RbN2 (rubidium nitride) [I4/mmm, #139] by DFT-PBEsol => elastic constant C44 4.94 GPa, Drude plasma energy (mean over directions) 3.461 eV, Drude plasma energy (in the basal plane) 2.951 eV, Drude plasma energy (along c) 4.304 eV, resistivity times mean free path, ρλ (mean over directions) 16.65 10⁻¹⁶ Ω m², resistivity times mean free path, ρλ (in the basal plane) 22.88 10⁻¹⁶ Ω m²
AuHO2 [Pmn2_1, #31], two-dimensional crystal, 1 layer thick by rVV10 => cleavage energy 0.46 J/m2